DFT results

formula	symmetry	functional	result
ordered Mg0.5Zn0.5TiAl2	Pmmm	r²SCAN	volume of the unit cell 126.9 Å³; number of atoms in the cell 8
BiSb (bismuth antimonide)	F-43m	GGA-PBEsol	volume of the unit cell (Z = 4) 345.0 Å³
Sr3H5F	Cmcm	r²SCAN	volume of the unit cell (36 atoms) 566.3 Å³
CaI2 (calcium iodide)	R-3m	HSE06+D3(BJ)	volume of the unit cell (hexagonal axes) 687.5 Å³; number of formula units Z 6
ZnInNS	R3m	r²SCAN+rVV10	volume of the unit cell (hexagonal axes, 24 atoms) 413.3 Å³; volume per atom 17.22 Å³
BaCa2MgSi2O8	P-3	CAM-B3LYP	volume of the unit cell (Z = 1) 174.1 Å³; volume per atom 12.43 Å³
Sr2Si3	P21/m	r²SCAN	volume of the unit cell 250.5 Å³; number of formula units Z 2
ordered InGaSn0.5Ge0.5Te3	Amm2	HSE	volume of the unit cell 688.1 Å³; number of atoms in the cell 24
ordered CaSe0.25Te0.75	Cmmm	GGA-PBEsol	volume of the unit cell 474.6 Å³; number of atoms in the cell 16; volume per atom 29.66 Å³
YZn4Al8	I4/mmm	GGA-PBE	volume of the unit cell 444.5 Å³; number of formula units Z 2
Na2MoO4	Fd-3m	PET-OMat-S (machine-learned potential)	volume of the unit cell (56 atoms) 780.1 Å³
ScCl3 (scandium(III) chloride)	R-3	GGA-PBEsol	volume of the unit cell (hexagonal axes) 660.2 Å³; number of formula units Z 6; volume per atom 27.51 Å³
NaCdZnF6	P42nm	r²SCAN	volume of the unit cell 239.0 Å³; number of atoms in the cell 18
SrCuZnSi2	I-4m2	r²SCAN	volume of the unit cell (10 atoms) 179.8 Å³
NbMoB2	Amm2	r²SCAN	volume of the unit cell (8 atoms) 86.64 Å³; volume per atom 10.83 Å³
Pb2(VO)3(SeO3)5	Pnma	r²SCANh	volume of the unit cell (Z = 4) 1646 Å³
Mo	Im-3m	MACE-MPA-0 (machine-learned potential)	volume of the unit cell (2 atoms) 31.29 Å³
NaMn6O8(PO4)	I41/acd	HSE	volume of the unit cell 1659 Å³; number of formula units Z 8
Cs2FeTiO4	C2	r²SCAN+U	volume of the unit cell 361.4 Å³; number of atoms in the cell 16; volume per atom 22.59 Å³
Na5SnBi4	P4/mmm	r²SCAN+rVV10	volume of the unit cell (Z = 1) 273.2 Å³
Nb4Au	I4/m	r²SCAN	volume of the unit cell (Z = 2) 179.1 Å³; volume per atom 17.91 Å³
Na3LiS4	C222	GGA-PBEsol	volume of the unit cell 417.1 Å³; number of formula units Z 2
CuZn	Pnma	r²SCAN	volume of the unit cell 99.60 Å³; number of formula units Z 4
In2GaAs2Sb	Imm2	GGA-PBEsol	volume of the unit cell 339.3 Å³; number of atoms in the cell 12
Sr2CdAs2	Cmc21	GGA-PBEsol	volume of the unit cell 559.2 Å³; number of atoms in the cell 20
H2S	P42nm	PBEsol+D3(BJ)	volume of the unit cell 69.75 Å³; number of formula units Z 2; volume per atom 11.62 Å³
LaSiO3	P21/c	r²SCAN	volume of the unit cell 354.2 Å³; number of atoms in the cell 20
Mn3Ga4Si3N10	P1	r²SCAN	volume of the unit cell (Z = 1) 220.0 Å³
ordered In0.125Al0.875As0.625P0.375	R3m	PET-OMat-S+D3(BJ) (machine-learned potential)	volume of the unit cell (hexagonal axes, 48 atoms) 1076 Å³; volume per atom 22.41 Å³
EuMnAlIn2	P4/mmm	PET-OMat-S (machine-learned potential)	volume of the unit cell 119.2 Å³; number of formula units Z 1
MnNbVO6	Cm	r²SCAN+U	volume of the unit cell (18 atoms) 215.3 Å³
MoCuNi2	I-4m2	HSE	volume of the unit cell 94.98 Å³; number of formula units Z 2; volume per atom 11.87 Å³